First-principles data

* CuAl [P-6m2]: DFT (r2SCAN) volume of the unit cell (Z = 1) 26.54 Å³
* Ti$_{2}$Sn$_{2}$Te$_{3}$SSe$_{4}$ [P1]: DFT (r2SCAN) unit cell volume 397.3 Å³, number of formula units Z 1